DFT results

At the DFT-r2SCAN level, orthorhombic WNiPt2 (Pmmm) shows an elastic constant C11 of 532 GPa, an elastic constant C12 of 218 GPa, an elastic constant C13 of 118 GPa, an elastic constant C22 of 439 GPa, an elastic constant C23 of 212 GPa and an elastic constant C33 of 553 GPa. According to DFT-r2SCAN, orthorhombic SrPt3O6 (Cmmm) has an elastic constant C44 of 40.6 GPa, an elastic constant C55 of 41.8 GPa and an elastic constant C66 of 95.0 GPa. According to r2SCAN+rVV10, claudetite I (arsenic trioxide) has an elastic constant C46 of -0.8 GPa. At the r2SCAN+rVV10 level, monoclinic CoSn3Te (P2_1) shows an elastic constant C11 of 133 GPa, an elastic constant C12 of 36.2 GPa, an elastic constant C13 of 44.6 GPa, an elastic constant C22 of 88.7 GPa, an elastic constant C23 of 52.7 GPa and an elastic constant C33 of 97.0 GPa. According to DFT-r2SCAN, Ca6AgZn (I4/mmm) has an elastic constant C11 of 38.5 GPa, an elastic constant C12 of 17.5 GPa, an elastic constant C13 of 16.4 GPa, an elastic constant C33 of 38.0 GPa, an elastic constant C44 of 15.6 GPa and an elastic constant C66 of 17.8 GPa. At the r2SCAN+U level, triclinic Fe4O5F3 (P1) shows an elastic constant C11 of 173 GPa, an elastic constant C12 of 113 GPa, an elastic constant C13 of 127 GPa, an elastic constant C22 of 325 GPa, an elastic constant C23 of 116 GPa and an elastic constant C33 of 197 GPa. At the DFT-r2SCAN level, LaAsS3 (P21/m) (remark: elastically unstable) shows an elastic constant C46 of 2.0 GPa. According to DFT-r2SCAN, monoclinic Rh2SnTe (P2_1/c) has an elastic constant C44 of 77.6 GPa, an elastic constant C55 of 77.2 GPa, an elastic constant C66 of 55.0 GPa, an elastic constant C15 of 1.1 GPa, an elastic constant C25 of -1.7 GPa and an elastic constant C35 of 1.4 GPa. According to r2SCAN+U, BiMn2SnO6 (P1) has an elastic constant C11 of 241 GPa, an elastic constant C12 of 133 GPa, an elastic constant C13 of 90.8 GPa, an elastic constant C22 of 240 GPa, an elastic constant C23 of 89.4 GPa and an elastic constant C33 of 153 GPa. According to DFT-r2SCAN, TiNiRhGe (I-4m2) has an elastic constant C11 of 249 GPa, an elastic constant C12 of 168 GPa, an elastic constant C13 of 177 GPa, an elastic constant C33 of 259 GPa, an elastic constant C44 of 76.2 GPa and an elastic constant C66 of 88.4 GPa. At the DFT-r2SCAN level, orthorhombic K2Au3 (Immm) shows an elastic constant C11 of 79.1 GPa, an elastic constant C12 of 44.0 GPa, an elastic constant C13 of 17.7 GPa, an elastic constant C22 of 108 GPa, an elastic constant C23 of 18.9 GPa and an elastic constant C33 of 47.4 GPa. At the DFT-r2SCAN level, monoclinic lanthanum(III) tungstate (La2W3O12) (C2/c) shows an elastic constant C46 of -4.1 GPa.